Computed values

r2SCAN gives half-Heusler LiMgP in F-43m a cell volume V of 213.5 Å³, a number of formula units Z of 4 and a volume per atom of 17.79 Å³. r2SCAN gives LiCu2PS4 in I-42m a cell volume V of 285.4 Å³ and a number of atoms in the cell of 16. OFR2 predicts that KTlCdSnSe$_4$ in I222 has a cell volume V (Z = 2) of 440.2 Å³. r2SCAN+rVV10 predicts that monoclinic potassium hexafluoroyttrate has a cell volume V (Z = 2) of 361.8 Å³. optB88-vdW gives monoclinic nickel diphosphide a cell volume V of 180.6 Å³ and a number of atoms in the cell of 12. SCAN+rVV10 gives Hf4In in Immm a cell volume V (10 atoms) of 214.0 Å³. r2SCAN predicts that CsRbHfMoN$_4$ in P2$_1$3 has a cell volume V of 665.3 Å³, a number of formula units Z of 4 and a volume per atom of 20.79 Å³. PBEsol gives rock-salt zirconium nitride in Fm-3m a cell volume V (8 atoms) of 94.49 Å³ and a volume per atom of 11.81 Å³. PET-OMat-S (machine-learned potential) predicts that VRhAuZn in I-4m2 has a cell volume V (Z = 2) of 118.2 Å³ and a volume per atom of 14.78 Å³. SevenNet-l3i5 (machine-learned potential) gives Pb$_2$ZrNbO$_6$ in P4/mmm a cell volume V of 144.7 Å³ and a number of formula units Z of 1. r2SCAN gives PtCo$_3$Si$_8$ in Cmmm a cell volume V (24 atoms) of 318.0 Å³. r2SCAN predicts that Mg$_3$Hg$_2$Se$_2$Te$_3$ in Imm2 has a cell volume V (20 atoms) of 636.3 Å³. PBEsol predicts that ZnSe (zinc selenide) in P6$_3$/mmc has a cell volume V of 74.14 Å³ and a number of formula units Z of 2. r2SCAN+U gives RbKMnAl$_4$O$_9$ in C2/m a cell volume V (64 atoms) of 755.2 Å³. r2SCANh gives MgCd$_3$Te$_4$ in Amm2 a cell volume V of 557.9 Å³ and a number of formula units Z of 2. r2SCAN gives GdGe₃₉PSe₃₂S₇ in P1 a cell volume V of 1990 Å³ and a number of atoms in the cell of 80. r2SCAN predicts that Tl$_2$HgGeS$_4$ in Pmn2$_1$ has a cell volume V of 466.7 Å³ and a number of formula units Z of 2. LDA gives ScAg2Mg in Fm-3m a cell volume V of 282.9 Å³ and a number of atoms in the cell of 16. LDA gives MnNi$_3$ in Pm-3m a cell volume V of 41.28 Å³ and a number of formula units Z of 1. revPBE+D3 gives LaAgSb2 in P4/nmm a cell volume V (Z = 2) of 200.6 Å³ and a volume per atom of 25.08 Å³. PBE0 gives rock-salt zinc oxide a cell volume V of 78.00 Å³ and a number of atoms in the cell of 8. PET-OMat-S (machine-learned potential) predicts that NbTiGeSi$_3$ in C2 has a cell volume V of 179.4 Å³, a number of formula units Z of 2 and a volume per atom of 14.95 Å³. vdW-DF2 predicts that SrHOBr in P6$_3$mc has a cell volume V (Z = 2) of 172.1 Å³. MACE-MPA-0 (machine-learned potential) predicts that La$_2$Ni$_8$GaCu in P-6m2 has a cell volume V of 178.0 Å³, a number of formula units Z of 1 and a volume per atom of 14.83 Å³. MACE-MPA-0+D3(BJ) (machine-learned potential) predicts that HfSi$_2$O$_6$ in C222 has a cell volume V of 303.9 Å³ and a number of atoms in the cell of 18. PBE predicts that Ga6N5P in Cm has a cell volume V of 314.1 Å³ and a number of atoms in the cell of 24. r2SCAN gives CaSnGe2 in P4/mmm a cell volume V (4 atoms) of 89.03 Å³. PBE gives Li3Mn2Zn3 in P4mm a cell volume V (8 atoms) of 121.6 Å³. r2SCAN gives Hf$_2$FePtSb$_2$ in I-42d a cell volume V (Z = 4) of 476.6 Å³. PBEsol predicts that GeSi$_3$ in R3m has a cell volume V (hexagonal axes) of 247.7 Å³ and a number of formula units Z of 3. r2SCAN gives Ag$_2$Cu$_4$F$_9$ in C2/c a cell volume V (Z = 4) of 786.0 Å³. r2SCAN predicts that TaNb$_2$Mo$_8$ in C2/m has a cell volume V of 356.5 Å³ and a number of formula units Z of 2.